Crystal, Symmetry, System, Method, Result
PdSeO3, P21/m, "Se 3d core-level photoemission, reference: 2H-NbSe2, in space group 194", DFT (r2SCAN), binding energy from the valence band top 57.50 eV; binding energy shift 4.40 eV; initial state part of the shift 3.11 eV; screening part of the shift 1.29 eV
gamma-SeO2, Pmc21, O 1s core level, hybrid DFT (HSE06), binding energy from the valence band top 527.57 eV
Te2O5, P21, "O 1s core-level photoemission, reference: IrO2, in space group 136", DFT (r2SCAN), binding energy from the valence band top 528.77 eV; binding energy shift -1.23 eV; initial state part of the shift -2.75 eV; screening part of the shift 1.52 eV
scheelite SrWO4, -, "Sr 3d core-level photoemission, reference: strontium, in space group 225", DFT (r2SCAN), binding energy from the valence band top 130.72 eV; binding energy shift -3.48 eV; initial state part of the shift -5.46 eV; screening part of the shift 1.98 eV
Y6WO12, R-3, "O 1s core-level photoemission, reference: IrO2, in space group 136", DFT (r2SCAN), binding energy from the valence band top 527.71 eV; binding energy shift -2.29 eV; initial state part of the shift -3.84 eV; screening part of the shift 1.55 eV
Bi2O2Se, I4/mmm, Bi 4f7/2 core-level photoemission, hybrid DFT (HSE06), binding energy from the valence band top 156.41 eV
GdZrF7, P21, F 1s core-level photoemission, hybrid DFT (HSE06), binding energy from the valence band top 679.35 eV
RbAuUSe3, Cmcm, Au 4f7/2 core-level photoemission, hybrid DFT (HSE06), binding energy from the valence band top 82.56 eV
PdSe2, C2/c, Se 3d5/2 core level, hybrid DFT (HSE06), binding energy from the valence band top 53.21 eV
LaYO3, Ibca, Y 3d5/2 core-level photoemission, hybrid DFT (HSE06), binding energy from the valence band top 153.15 eV
2H-CuScO2, -, "O 1s core-level photoemission, reference: IrO2, in space group 136", DFT (r2SCAN), binding energy from the valence band top 529.65 eV; binding energy shift -0.35 eV; initial state part of the shift -1.76 eV; screening part of the shift 1.40 eV
trirutile Fe2TeO6, -, O 1s core-level photoemission, hybrid DFT (HSE06), binding energy from the valence band top 526.96 eV
K6CoSe4, P63mc, Co 2p3/2 core level, hybrid DFT (HSE06), binding energy from the valence band top 776.91 eV
Ba2CaS3, Immm, Ba 3d5/2 core-level photoemission, hybrid DFT (HSE06), binding energy from the valence band top 774.08 eV
Y2WO6, P2/c, O 1s core level, hybrid DFT (HSE06), binding energy from the valence band top 526.32 eV
K2NiF4-type Ba2ZrO4, -, O 1s core-level photoemission, hybrid DFT (HSE06), binding energy from the valence band top 526.09 eV